With r²SCAN, we obtain for tetragonal ZrV4Mo5 in P4/mmm, tetragonal an energy above hull of 81 meV/atom, a cohesive energy of 5.30 eV/atom, a states at Fermi level of 0.86 per eV per atom, an unenhanced Sommerfeld coefficient of 20.2 mJ/(mol K²) and a density of 8.51 g/cm³.
Calculations on orthorhombic Rh5PtIn6 in Cmmm, orthorhombic with r²SCAN yield an energy above hull of 21 meV/atom, a cohesive energy of 4.45 eV/atom, a states at Fermi level of 0.29 per eV per atom, an unenhanced Sommerfeld coefficient of 8.2 mJ/(mol K²), a density of 11.63 g/cm³ and a formation energy with spin-orbit coupling of -0.506 eV/atom.
Calculations on tetragonal Ga8Al in I4/mmm, tetragonal with r²SCAN yield an energy above hull of 151 meV/atom, a cohesive energy of 2.77 eV/atom, a states at Fermi level of 0.36 per eV per atom, an unenhanced Sommerfeld coefficient of 7.65 mJ/(mol K²) and a density of 6.04 g/cm³.
Calculations on tetragonal ScZrCoRu in P4mm, tetragonal with r²SCAN yield an energy above hull of 13 meV/atom, a cohesive energy of 5.70 eV/atom, a states at Fermi level of 0.36 per eV per atom, an unenhanced Sommerfeld coefficient of 3.36 mJ/(mol K²) and a density of 7.45 g/cm³.
With r²SCAN, we obtain for SrIr3Si7 in R-3c an energy above hull of 12 meV/atom, a cohesive energy of 5.68 eV/atom, a states at Fermi level of 0.25 per eV per atom, an unenhanced Sommerfeld coefficient of 6.5 mJ/(mol K²), a density of 8.34 g/cm³ and a formation energy with spin-orbit coupling of -0.597 eV/atom.
Calculations on orthorhombic Gd3Ir in Pnma, orthorhombic with r²SCAN yield an energy above hull of 5 meV/atom, a cohesive energy of 5.33 eV/atom, a states at Fermi level of 0.75 per eV per atom, an unenhanced Sommerfeld coefficient of 7.12 mJ/(mol K²), a density of 9.84 g/cm³ and a formation energy with spin-orbit coupling of -0.528 eV/atom.
With r²SCAN, we obtain for Y2Ag6Al in P-3m1 an energy above hull of 66 meV/atom, a cohesive energy of 3.46 eV/atom, a states at Fermi level of 0.42 per eV per atom, an unenhanced Sommerfeld coefficient of 8.91 mJ/(mol K²) and a density of 7.80 g/cm³.
With r²SCAN, we obtain for Nb3Co5B2 in P4/mbm an energy above hull of 56 meV/atom, a cohesive energy of 5.84 eV/atom, a states at Fermi level of 0.57 per eV per atom, an unenhanced Sommerfeld coefficient of 13.3 mJ/(mol K²) and a density of 8.54 g/cm³.
Calculations on monoclinic C10H10AuN2O2S8 in P21/c, monoclinic with r²SCAN+rVV10 yield an energy above hull of 221 meV/atom, a cohesive energy of 4.46 eV/atom, a states at Fermi level of 0.13 per eV per atom, an unenhanced Sommerfeld coefficient of 9.9 mJ/(mol K²), a density of 2.58 g/cm³ and a formation energy with spin-orbit coupling of -0.090 eV/atom.
Calculations on orthorhombic Y3Sc2Zn3 in Immm, orthorhombic with r²SCAN yield an energy above hull of 29 meV/atom, a cohesive energy of 3.39 eV/atom, a states at Fermi level of 1.19 per eV per atom, an unenhanced Sommerfeld coefficient of 22.40 mJ/(mol K²) and a density of 4.94 g/cm³.
With r²SCAN, we obtain for tetragonal Ca5Ag2Sb in I4/mcm, tetragonal an energy above hull of 35 meV/atom, a cohesive energy of 2.87 eV/atom, a states at Fermi level of 0.49 per eV per atom, an unenhanced Sommerfeld coefficient of 9.20 mJ/(mol K²), a density of 3.75 g/cm³ and a formation energy with spin-orbit coupling of -0.535 eV/atom.
With r²SCAN, we obtain for BaIn2Sn2 in I4/mmm an energy above hull of 55 meV/atom, a cohesive energy of 3.08 eV/atom, a states at Fermi level of 0.41 per eV per atom, an unenhanced Sommerfeld coefficient of 4.85 mJ/(mol K²), a density of 6.26 g/cm³ and a formation energy with spin-orbit coupling of -0.412 eV/atom.